First-principles data

When chalcopyrite magnesium silicon arsenide (carriers: electrons) is calculated with HSE06, the electron mass in HSE06, in the lightest direction is 0.33 mₑ, the electron mass in HSE06, in the heaviest direction is 0.40 mₑ, the assured density-of-states mass of the electrons in HSE06 is 0.34 mₑ, the complexity factor of the electrons in HSE06 is 1, the assured complexity factor of the electrons in HSE06 is 1 and the least vertical distance from the electrons' band to the next, near its edge, in HSE06 is 0.64 eV.